Calculated properties

a trigonal Ni₄Be₅Si₂(112̄0) slab in #164 (spin-restricted) was studied in DFT (PBEsol), where its WF equals 5.09 eV. Within HSE06 hybrid DFT, triclinic K₆NaGeVO₈ in #2 is found to have a formation energy per atom of -1.92 eV/atom. InAlS3 in P61 was studied in r2SCAN+rVV10 with independent particles and HSE06's gap, at 589 nm, where its Δn at 589 nm (for hν < direct Eg) equals 0.003 and its refractive index at 589 nm (for photon energies below the direct gap) equals 2.40. rhombohedral Pb₂CdSnTe₄ in #160 (+2% axial strain in the [0001] direction) was studied in DFT (PBEsol), where its strain energy Es equals 1.518 meV atom⁻¹ and its tension-positive uniaxial stress equals 0.796 GPa. orthorhombic Zr₂Ag₃Al₂ in #65 was studied in r2SCAN meta-GGA, where its stiffness matrix element C44 equals 16.1 GPa, its stiffness matrix element C55 equals 88.3 GPa and its stiffness matrix element C66 equals 49.2 GPa. triclinic C₁₄H₂₀MnN₂O₁₀ in #2 was studied in vdW-DF2, where its net magnetic moment μ equals 0.11 μB per atom. Within optB86b-vdW, YMgZnAlSe5 in P3m1 is found to have a V/N of 24.6 Å³ per atom. La4FeO8 in Cmmm was studied in r2SCAN + spin-orbit coupling, where its magnetocrystalline anisotropy K equals 0.81 MJ/m³ and its magnetocrystalline anisotropy (MCA) equals 0.92 meV per magnetic atom. chalcopyrite CaGeN₂(001) deposited on cubic BaO(100) was studied in r2SCAN+rVV10 with HSE06 band edges, where its valence band discontinuity ΔEv (positive if higher in CaGeN₂) equals 0.87 eV and its conduction band discontinuity ΔEc (positive if higher in CaGeN₂) equals 1.65 eV. Within r2SCAN + spin-orbit coupling, free carriers (electrons) in rhombohedral SrGa₂Sb₂O₇ in #155 is found to have a highest power factor normalised by the relaxation time at 300 K of 15 ×10¹⁰ W/(m K² s), a highest power factor normalised by the relaxation time at 600 K of 28 ×10¹⁰ W/(m K² s) and a highest power factor normalised by the relaxation time at 900 K of 38 ×10¹⁰ W/(m K² s). Within MACE-MPA-0 (machine-learned potential), monoclinic Si₂SeS₂ in #9 (remark: without LO-TO splitting) is found to have a highest phonon wavenumber at q = 0 (without LO–TO splitting) of 507 cm^-1. tetragonal W₃MoCr₂ in #123 was studied in DFT (PBEsol), where its calculated Eg equals 0.00 eV.